Calculations on Ag2Cr2RhS6 (C2/m) (at 300 K) with r²SCAN yield a median mean free path of heat-carrying phonons of 22 nm, a median group speed of heat-conducting phonon modes of 2.6 km s⁻¹ and a median heat-carrier lifetime of 8.0 ps.
With r2SCAN+rVV10, we obtain for C8H4Cl12CuN6 (P-1) a number of 1s electrons per hydrogen atom in filled states of 0.5, a mean energy of the filled hydrogen 1s states measured from the valence band edge of -8.37 eV, a number of 3p electrons per chlorine atom in filled states of 5.0 and a mean energy of the filled chlorine 3p states measured from the valence band edge of -3.85 eV.